First-principles data

trigonal FeCo₄Pd (space group P3m1, trigonal), constrained to the FeCo₄Ni lattice / TASK / electronic DOS in a window of about ±0.2 eV centered on the Fermi energy 0.812 states/eV per atom / spin polarization near E_F -69.86 % / largest local spin magnetic moment μ_spin 2.805 Bohr magnetons
Cr3N2 (space group R-3m) / PBEsol / electronic DOS in a window of about ±0.2 eV centered on the Fermi energy 0.735 states/eV per atom / VRH shear modulus G 196.0 GPa / E_VRH 492.7 GPa / C11 605.1 GPa / C12 190.8 GPa / C13 174.3 GPa
rhombohedral RbCO₃ (space group R-3c, rhombohedral), constrained to the CsCO₃ lattice / LAK (remark: doubtful: the average over energy may be far from the value at the Fermi level itself, and can even change the other way) / electronic DOS in a window of about ±0.2 eV centered on the Fermi energy 1.115 states/eV per atom
cubic MoNi₂ (space group Fd-3m, cubic) / r2SCAN-L / electronic DOS in a window of about ±0.2 eV centered on the Fermi energy 1.321 states/eV per atom
orthorhombic Sr₂Cr₂O₅ (space group Pmmm, orthorhombic), NM calculation / revTPSS (remark: doubtful) / electronic DOS in a window of about ±0.2 eV centered on the Fermi energy 0.687 states/eV per atom
ZrTi3Si3Ge (space group Pm), +1.8% shear strain between [100] and [010] / PBEsol / electronic DOS in a window of about ±0.2 eV centered on the Fermi energy 0.373 states/eV per atom / strain energy E_s 1.306 meV/atom / stress in shear 1.492 GPa
cubic Rb₂PdAuF₆ (space group Fm-3m, cubic) / LDA (remark: doubtful: a missing or small moment may come from starting with too little spin, or none) / electronic DOS in a window of about ±0.2 eV centered on the Fermi energy 0.289 states/eV per atom
tetragonal TiCuSi₂ (space group P4/nmm, tetragonal) / PBEsol / electronic DOS in a window of about ±0.2 eV centered on the Fermi energy 0.476 states/eV per atom / VRH shear modulus G 99.16 GPa / E_VRH 242.6 GPa / C11 254.3 GPa / C12 123.5 GPa / C13 87.64 GPa
orthorhombic Zr₂NiSi₂ (space group Immm, orthorhombic) / BEEF-vdW / electronic DOS in a window of about ±0.2 eV centered on the Fermi energy 0.726 states/eV per atom
trigonal Ni₂CoCuSn₄ (space group P-3m1, trigonal) / r2SCAN / electronic DOS in a window of about ±0.2 eV centered on the Fermi energy 0.565 states/eV per atom
tetragonal GdScGa (space group I4/mmm, tetragonal), constrained to the GdScSi lattice / PBEsol / electronic DOS in a window of about ±0.2 eV centered on the Fermi energy 1.019 states/eV per atom / spin polarization near E_F 17.65 % / largest local spin magnetic moment μ_spin 6.914 Bohr magnetons
cubic BaNiSb (space group P2₁3, cubic), (001) facet, 13.6 Å thick film / r2SCAN / electronic DOS in a window of about ±0.2 eV centered on the Fermi energy 0.589 states/eV per atom
ZnSn4 (space group Ccce), (010) surface, 11.8 Å film / WC (remark: doubtful) / electronic DOS in a window of about ±0.2 eV centered on the Fermi energy 0.398 states/eV per atom
B1 ScS, uniaxial [001] strain of -2.25%, laterally clamped / r2SCAN / electronic DOS in a window of about ±0.2 eV centered on the Fermi energy 0.497 states/eV per atom / mean carrier speed at the Fermi energy 7.635 10⁵ m/s / strain energy E_s 8.117 meV/atom / uniaxial normal stress (compression negative) -6.773 GPa
monoclinic Pt₂Ni₃Al₅ (space group C2/m, monoclinic), ε_biax = +3% in the (001) plane, all other strains zero / optB88-vdW / electronic DOS in a window of about ±0.2 eV centered on the Fermi energy 0.399 states/eV per atom
Pb2SiGe2 (space group Cm) / PBEsol (remark: doubtful: the k-mesh, or the interpolation on it, may be too coarse) / electronic DOS in a window of about ±0.2 eV centered on the Fermi energy 0.168 states/eV per atom